Computed values

At the r2SCAN+rVV10 level, P21/m TaS3(10-2) on Fm-3m Au(100) shows an ideal work of separation (W_sep) of 0.740 J m⁻², a shortest film–substrate distance of 2.38 Å and a contact potential difference Φ(TaS₃) − Φ(Au) of -0.455 eV.
At the DFT-r2SCAN level, Ta₂PtAl₃ [P6₃/mmc, hexagonal] shows an elastic shear modulus of 120 GPa, an elastic modulus of 299 GPa, a Poisson's ratio of 0.24, a ρ_calc of 11.5 g/cm³, a modulus of hydrostatic compression of 192 GPa and a universal anisotropy factor AU of 0.01.
At the DFT-r2SCAN level, Ti₂RhPtGa₂ [P6̄m2, hexagonal] shows an electric field gradient (EFG) Vzz at titanium nuclei of -2.34 ×10²¹ V/m², a Ti quadrupolar asymmetry parameter ηQ of 0.01, a magnitude of the Ti quadrupole coupling constant of 14.0 MHz, a highest zero-field quadrupole resonance frequency of the Ti nuclei of 2.99 MHz, an electric field gradient (EFG) Vzz at rhodium nuclei of 10.9 ×10²¹ V/m² and a Rh quadrupolar asymmetry parameter ηQ of 0.01.
According to r2SCAN+rVV10, Gd(OH)₂Cl [Pnma, orthorhombic] has a Bader partial charge averaged over Gd sites of 2.22 e, a Bader partial charge averaged over O sites of -1.31 e, a Bader partial charge averaged over H sites of 0.59 e and a Bader partial charge averaged over Cl sites of -0.77 e.
According to DFT-r2SCAN, Sr₂LiAgIn₄Si₂ [Amm2, orthorhombic] has a heat of formation of -0.37 eV per atom.
At the DFT-PBEsol level, the (211) surface of VWTc2 [Fm-3m] shows an E_surf of 3.36 J m⁻².
According to DFT-r2SCAN, Y₂GaAlGe [Pmmn, orthorhombic] has an electric field gradient (EFG) Vzz at aluminum nuclei of 3.29 ×10²¹ V/m², an Al quadrupolar asymmetry parameter ηQ of 0.16, a magnitude of the Al quadrupole coupling constant of 11.7 MHz, a highest zero-field quadrupole resonance frequency of the Al nuclei of 3.48 MHz, an electric field gradient (EFG) Vzz at germanium nuclei of 3.80 ×10²¹ V/m² and a Ge quadrupolar asymmetry parameter ηQ of 0.46.
According to r2SCAN + SOC, n-type carriers in LiCaMgSiN₃ [C2/m, monoclinic] has a thermoelectric power (TEP) at 900 K with doping of 1e+18 per cubic centimetre of -712 μV/K, a thermoelectric power (TEP) at 900 K with doping of 1e+19 per cubic centimetre of -513 μV/K, a thermoelectric power (TEP) at 900 K with doping of 1e+20 per cubic centimetre of -317 μV/K and a thermoelectric power (TEP) at 900 K with doping of 1e+21 per cubic centimetre of -136 μV/K.
According to DFT-r2SCAN, W₂Rh₅Pt [Amm2, orthorhombic] has a Bader partial charge averaged over W sites of 1.17 e, a Bader partial charge averaged over Rh sites of -0.33 e and a Bader partial charge averaged over Pt sites of -0.72 e.
At the DFT-r2SCAN level, ZrCoBN [P4/nmm] shows an interband ε2 at 3 eV of 13 and an interband ε2 at 5 eV of 7.2.
According to r2SCAN with the coupling to phonons, Sc4ZnS2 [Cmcm] has a linear specific heat coefficient γel (r2SCAN, incl. any SOC correction) of 19.66 mJ/(mol K²).
At the DFT-r2SCAN level, SrNi₂Al₉ [I4₁/amd, tetragonal] shows an unscreened Drude plasma energy of 3.34 eV, a smallest principal Drude plasma energy ħω_p of 2.82 eV, a lowest bulk plasmon energy of 15.31 eV, a plasmonic quality factor −ε1/ε2 at 633 nm of 0.35, a solar absorptance of an opaque sample of 31 % and a T_lum (film thickness 10 nm) of 16 %.
According to vdW-DF-C09, NaLuPo₂ [R3̄m, rhombohedral] has a lowest zone-center optical phonon frequency (negative if imaginary) of 70.48 1/cm.
According to r2SCAN+U, ZnSc2CrO6 [P21/c] has a heat of formation of -2.88 eV per atom.
According to DFT-r2SCAN, VBO₄ [I4̄, tetragonal] has an energy above the hull (EAH) of 17 meV atom⁻¹, an atomization energy per atom of 6.19 eV per atom and a ρ_calc of 2.48 g/cm³.
According to DFT-r2SCAN, Ti₂Ta₂Co [I4/mmm, tetragonal] has an unsigned on-site spin magnetic moment (Ti, w/ SOC) of 0.26 μ_B and an unsigned on-site spin magnetic moment (Co, w/ SOC) of 1.35 μ_B.
According to DFT-r2SCAN, SrPdSn₂Si [I4mm, tetragonal] has an elastic tensor component C11 of 102 GPa, an elastic tensor component C12 of 53.1 GPa, an elastic tensor component C13 of 57.6 GPa, an elastic tensor component C33 of 110 GPa, an elastic tensor component C44 of 36.9 GPa and an elastic tensor component C66 of 32.6 GPa.
At the r2SCAN+rVV10 level, Rb₄BiPu₃Se₈ [R3̄m, rhombohedral] shows a width of the fully spin-polarized energy window below the VBM of 1.12 eV and an opposite-spin conduction band edge above the CBM of 0.66 eV.
According to vdW-DF2, ScTiPd₆ [P4/mmm, tetragonal] (remark: doubtful) has a N(E) within ~0.2 eV of EF of 0.435 states/eV per atom.
At the r2SCAN+rVV10 level, Cu₂HgGeTe₃S [Cm, monoclinic] shows a density of states at the Fermi energy including spin-orbit interaction of 0.017 per eV per atom.
According to GAM, AgCu(001) surface [P2₁/m, monoclinic] (film thickness 12.0 Å) has a workfunction of 4.13 eV.
At the DFT-r2SCAN level, TbCuAs₂ [P4/nmm, tetragonal] shows a N(E) within ~0.2 eV of EF of 1.222 states/eV per atom, a spin polarisation near the Fermi level of -80.69 % and a maximum atom-resolved spin moment of 5.992 μ_B.
At the r2SCAN+rVV10 level, TaS₃ [P2₁/m, monoclinic] shows a real relative permittivity (n² − k²) at 633 nm of 2.6 and an imaginary part of the dielectric function at 633 nm of 5.4.
At the DFT-r2SCAN level, BaPuO₂N [P4/mmm, tetragonal] shows a net magnetization of 0.00 Bohr magnetons per atom.